First-principles data

cubic Ru₂TiSi (space group Fm3̄m, no. 225); r2SCAN; dν/dP of the highest-wavenumber mode: 2.4 cm-1/GPa; Grüneisen parameter γi of the highest-wavenumber mode: 2.12; γ_min for phonon modes with ω ≥ 50 cm-1: 1.78; bulk modulus B: 266 GPa